Calculations on Lu<sub>4</sub>Ba<sub>3</sub>O<sub>9</sub> (R3, No. 146) (absolute temperature 300 K) with DFT (r2SCAN) yield a κ<sub>ph</sub> of 1.6 W/m·K, a κ<sub>L</sub> (isotopically pure) of 1.6 W/m·K, a lattice thermal conductivity at a crystallite size of 100 nm of 1.4 W/m·K, a thermal diffusivity α (lattice only) of 0.74 mm²/s, an isochoric heat capacity Cv of 2.20 MJ/(m³ K) and a heat-capacity-weighted phonon–phonon linewidth in per cent of frequency of 5.5.
Calculations on PaAg<sub>2</sub>Cs<sub>2</sub>Te<sub>4</sub> (C2/m, No. 12) (absolute temperature 300 K) with r²SCAN+rVV10 yield an a-axis phonon thermal conductivity κ<sub>ph</sub> of 0.61 W/m·K, a b-direction phonon thermal conductivity k<sub>ph</sub> of 0.61 W/m·K and a c-axis lattice thermal conductivity of 0.44 W/m·K.